Calculations on LiTiO(BO3) (space group Pnma) with r²SCAN yield a cell volume V (28 atoms) of 266.6 Å³ and a volume per atom of 9.520 Å³. With r²SCAN, we obtain for YAuIn$_5$ (space group #123) a cell volume V (Z = 1) of 170.9 Å³ and a volume per atom of 24.41 Å³. With r2SCAN+rVV10, we obtain for L12 FePd3 (space group Pm-3m) a cell volume V of 57.04 Å³, a number of formula units Z of 1 and a volume per atom of 14.26 Å³. Calculations on Ta$_3$CN$_2$ (space group #44) with PET-OMAD-S (machine-learned potential) yield a cell volume V of 275.4 Å³ and a number of formula units Z of 4. Calculations on CdAl2O4 (space group R-3) with r²SCAN yield a cell volume V (hexagonal axes) of 1685 Å³ and a number of atoms in the cell of 126. With LAK, we obtain for Pb$_2$HfZrO$_6$ (space group #123) a cell volume V of 145.0 Å³ and a number of formula units Z of 1. Calculations on SbAlSe2Te (space group R3m) with PET-OMAD-S+D3(BJ) (machine-learned potential) yield a cell volume V (hexagonal axes, Z = 3) of 358.3 Å³. With HSE06, we obtain for Sc2NbSiO7 (space group Cm) a cell volume V of 279.2 Å³ and a number of atoms in the cell of 22. With PBEsol, we obtain for Sc$_2$TiMnAu$_8$ (space group #139) a cell volume V (Z = 2) of 409.6 Å³ and a volume per atom of 17.07 Å³. Calculations on AuCu$_4$Ag$_2$In$_2$ (space group #12) with PET-OMat-S (machine-learned potential) yield a cell volume V (Z = 2) of 290.0 Å³. With r²SCAN, we obtain for Sc$_2$OsCu (space group #123) a cell volume V (Z = 1) of 67.34 Å³. Calculations on TaIr3Al2 (space group P4/mmm) with AM05 yield a cell volume V of 84.22 Å³ and a number of atoms in the cell of 6. Calculations on Eu$_2$Nd$_3$Ni$_2$ (space group #15) with PBE+U yield a cell volume V (Z = 4) of 829.9 Å³ and a volume per atom of 29.64 Å³. With RPBE, we obtain for X2-Y2SiO5 (space group C2/c) a cell volume V (64 atoms) of 908.8 Å³. Calculations on HfNiGe (space group Pnma) with PET-MAD-S 1.6 (machine-learned potential) yield a cell volume V (12 atoms) of 181.4 Å³ and a volume per atom of 15.12 Å³. Calculations on Cd2SSe (space group Pmn21) with Stillinger-Weber (force field) yield a cell volume V of 209.8 Å³, a number of formula units Z of 2 and a volume per atom of 26.23 Å³. With PET-OMat-S (machine-learned potential), we obtain for V$_2$GeN (space group #194) a cell volume V (Z = 2) of 94.36 Å³. With r²SCAN, we obtain for Ti$_5$SnGa$_2$O$_2$ (space group #38) a cell volume V of 297.1 Å³, a number of formula units Z of 2 and a volume per atom of 14.85 Å³. With r²SCAN, we obtain for BaEu2Si3O10 (space group P21/m) a cell volume V (32 atoms) of 446.7 Å³. With r²SCAN, we obtain for NbVCu4 (space group C2/m) a cell volume V of 154.5 Å³ and a number of atoms in the cell of 12. Calculations on inverse spinel nickel gallate (space group #74) with r2SCAN+U yield a cell volume V of 282.5 Å³ and a number of formula units Z of 4. With vdW-DF2, we obtain for RbTbSe2 (space group R-3m) a cell volume V (hexagonal axes, Z = 3) of 396.7 Å³. Calculations on 2H delafossite copper aluminum oxide with HSE06 yield a cell volume V (8 atoms) of 79.67 Å³. With PET-OMAD-S (machine-learned potential), we obtain for Sc4InGa3N8 (space group P2/m) a cell volume V of 173.8 Å³ and a number of formula units Z of 1. Calculations on zincblende chromium antimonide (space group #216) with PBEsol yield a cell volume V (8 atoms) of 218.9 Å³ and a volume per atom of 27.36 Å³. Calculations on MgPtAl2 (space group Cmcm) with r²SCAN yield a cell volume V (Z = 4) of 274.7 Å³. Calculations on Li$_3$CrH$_4$O (space group #8) with r²SCAN yield a cell volume V (Z = 2) of 155.0 Å³. With PBE, we obtain for Np$_3$Ru$_2$Hg (space group #123) a cell volume V (12 atoms) of 252.6 Å³. Calculations on TaNiB (space group #63) with r2SCAN+rVV10 yield a cell volume V of 130.8 Å³ and a number of formula units Z of 4. With PET-OMAD-S (machine-learned potential), we obtain for Li$_2$Ba$_2$AsBi (space group #51) a cell volume V (12 atoms) of 352.9 Å³. With MS-PBEl, we obtain for Sr$_6$Pt$_2$Au (space group #162) a cell volume V of 361.7 Å³, a number of formula units Z of 1 and a volume per atom of 40.19 Å³. Calculations on ZnGeO3 (space group C2/m) with LDA yield a cell volume V (Z = 4) of 202.2 Å³ and a volume per atom of 10.11 Å³.